Ti13Sc10N27 [C2/m] was studied in PBEsol, where its magnetic moment per formula unit equals 0.00 μB.